First-principles data

When bixbyite-type Ni2O3 (double counting: following, bands: r2scan, kelvin: 600) is calculated with r2SCAN+DMFT at 600 K, paramagnetic, the DMFT band gap in the paramagnetic phase is 0.0 eV, the maximum persistent local magnetic moment along one axis in the paramagnetic state (DMFT) is 0.90 Bohr magnetons and the maximum DMFT instantaneous local moment √⟨m_z²⟩ is 1.41 Bohr magnetons.
When K2Mn3F9 (Cmmm) (double counting: following, bands: r2scan, kelvin: 600) is calculated with r2SCAN+DMFT at 600 K, paramagnetic (remark: probably too wide), the DMFT band gap in the paramagnetic phase is 3.4 eV.